DFT results

PET-OMAD-S (machine-learned potential) run on TaZrSiGe [Pmm2] finished: cell volume V (Z = 2) = 137.1 Å³, volume per atom = 17.14 Å³
DFT (r2SCAN) run on Nb6SrO16 [Cm] finished: cell volume V = 599.4 Å³, number of formula units Z = 2, volume per atom = 13.03 Å³